Simulation summary

DFT (PBE) run on Co4 Mg1 Ni2 Si6 (Cmmm, orthorhombic) finished: unit cell volume (26 atoms) = 312.3 Å³
PET-OMat-S (machine-learned potential) run on Al1 B1 Ga2 N4 (Pm, monoclinic) finished: volume of the conventional unit cell = 78.98 Å³, number of formula units Z = 1
r2SCAN+rVV10 run on Ag2 Cl7 Cu2 (C2/m, monoclinic) finished: unit cell volume (22 atoms) = 529.8 Å³
DFT (PBE) run on ReSi (Pm-3m) finished: cell volume V (2 atoms) = 26.66 Å³
r2SCAN+rVV10 run on Ni2Sb2Te5 (P-3m1) finished: unit cell volume (45 atoms) = 1142 Å³
r2SCAN meta-GGA run on LuYSc2O6 (Pmn21) finished: unit cell volume = 241.4 Å³, number of atoms in the cell = 20
DFT (PBEsol) run on Ga1 In1 Mg1 O4 (R3m, rhombohedral) finished: cell volume (hexagonal axes, Z = 3) = 245.3 Å³
DFT (PBEsol) run on Rh2 Ru1 (P-3m1, trigonal) finished: cell volume = 40.36 Å³, number of atoms in the cell = 3
DFT (PBEsol) run on Ca2TiSnO6 (Fm-3m) finished: volume of the unit cell (Z = 4) = 486.9 Å³, volume per atom = 12.17 Å³
r2SCAN meta-GGA run on C1 N1 Ta1 W1 (Pmm2, orthorhombic) finished: unit cell volume (4 atoms) = 42.44 Å³
DFT (PBE) run on rhombohedral NiF3 (R-3c) finished: volume of the unit cell (hexagonal axes) = 273.4 Å³, number of atoms in the cell = 24, volume per atom = 11.39 Å³
Stillinger-Weber (force field) run on Cd2Hg2SeTe3 (Cm) finished: volume of the conventional unit cell = 515.8 Å³, number of atoms in the cell = 16
r2SCAN meta-GGA run on hexagonal BaTiO3 (P6_3/mmc, hexagonal) finished: unit cell volume = 396.3 Å³, number of atoms in the cell = 30
r2SCAN+U run on Cl6 Ni1 Ru1 (R-3, rhombohedral) finished: unit-cell volume (hexagonal axes, 24 atoms) = 497.0 Å³
r2SCAN+rVV10 run on Bi1 Hf3 (P-3m1, trigonal) finished: unit-cell volume (8 atoms) = 195.2 Å³, volume per atom = 24.40 Å³
r2SCAN meta-GGA run on Co2TlP2 (I4/mmm) finished: cell volume = 175.9 Å³, number of atoms in the cell = 10, volume per atom = 17.59 Å³
DFT (PBEsol) run on Al2 Cu1 Rh1 (P4/mmm, tetragonal) finished: conventional cell volume (4 atoms) = 52.13 Å³
DFT (PBEsol) run on Ge3 S2 Sn1 Te2 (R-3m, rhombohedral) finished: unit cell volume (hexagonal axes) = 562.1 Å³, number of formula units Z = 3
DFT (PBE) run on As1 Bi1 Cl12 Li2 (P-1, triclinic) finished: volume of the unit cell (Z = 1) = 416.8 Å³, volume per atom = 26.05 Å³
rev-vdW-DF2 run on Mo1 Te2 (P-6m2, hexagonal) finished: unit cell volume = 85.01 Å³, number of formula units Z = 1
SCAN run on ordered SnS0.25Se0.75 (C2/m, monoclinic) finished: volume of the conventional unit cell (16 atoms) = 422.1 Å³
DFT (PBE) run on InGa5P5As (P3m1) finished: unit cell volume = 266.8 Å³, number of atoms in the cell = 12
r2SCAN meta-GGA run on Li2 Ni3 Si1 (R-3m, rhombohedral) finished: cell volume (hexagonal axes, Z = 3) = 217.8 Å³, volume per atom = 12.10 Å³
DFT-LDA run on Al1 As4 Ga2 In1 (Cm, monoclinic) finished: cell volume = 380.5 Å³, number of atoms in the cell = 16
r2SCAN meta-GGA run on Cu2 In2 S3 Te1 (C2, monoclinic) finished: unit cell volume (16 atoms) = 371.9 Å³
r2SCAN meta-GGA run on F4 Lu2 S1 (P4/mbm, tetragonal) finished: volume of the unit cell (Z = 2) = 236.9 Å³
DFT (PBEsol) run on Ag finished: cell volume V = 66.64 Å³, number of atoms in the cell = 4
DFT (PBE) run on Ba2CuFe2P4 (Ibam) finished: unit cell volume (36 atoms) = 765.4 Å³, volume per atom = 21.26 Å³
PET-MAD-S 1.6 (machine-learned potential) run on C3 Hf1 Ti2 (P-3m1, trigonal) finished: unit cell volume (Z = 2) = 158.1 Å³
r2SCAN0 run on ordered GaAs0.8Sb0.2 (I-4m2, tetragonal) finished: volume of the conventional unit cell = 470.6 Å³, number of atoms in the cell = 20
r2SCAN meta-GGA run on In2 La9 Sn1 (P4/mmm, tetragonal) finished: conventional cell volume (12 atoms) = 391.2 Å³
MACE-MPA-0 (machine-learned potential) run on Ir2 La1 Nb2 (Fmmm, orthorhombic) finished: unit-cell volume (Z = 4) = 425.7 Å³, volume per atom = 21.28 Å³